DFT results

- Ti2FeRu3Rh2B2 [P2/m]: DFT (r2SCAN) unit-cell volume (20 atoms) 248.6 Å³, volume per atom 12.43 Å³
- NiRh5Zn6 [Immm]: DFT (r2SCAN) conventional cell volume 313.2 Å³, number of formula units Z 2
- Ti3Ge [P42/n]: DFT (r2SCAN) conventional cell volume 539.2 Å³, number of formula units Z 8, volume per atom 16.85 Å³
- GePbCSn [Pmm2]: DFT-PBEsol volume of the unit cell (Z = 1) 92.24 Å³
- K2NiPdF6 [P4/mmm]: r²SCAN+U cell volume 142.7 Å³, number of formula units Z 1
- NbSe2Cl2 [C2/m]: vdW-DF-cx volume of the unit cell 460.4 Å³, number of formula units Z 4
- MgBeSiC2 [P2/m]: HSEsol cell volume V (10 atoms) 92.90 Å³
- Ba2In [Pnma]: DFT (r2SCAN) cell volume V 531.0 Å³, number of formula units Z 4
- ZnAl [I41md]: DFT (r2SCAN) unit cell volume (Z = 4) 130.2 Å³, volume per atom 16.28 Å³
- NaZnGe [P4/nmm]: DFT (r2SCAN) volume of the conventional unit cell (6 atoms) 120.8 Å³
- GeH3BrClF [Pnma]: r²SCAN+rVV10 unit-cell volume 534.6 Å³, number of atoms in the cell 28, volume per atom 19.09 Å³
- YPaC2 [R-3m]: DFT (r2SCAN) unit cell volume (hexagonal axes) 200.6 Å³, number of formula units Z 3, volume per atom 16.72 Å³